DFT results

formula	space group	functional	calculated minimum vertical gap between the valence and conduction bands [eV]	calculated band gap with SOC [eV]
triclinic C20H24N2O10	P-1, #2	HSE06	3.55	3.08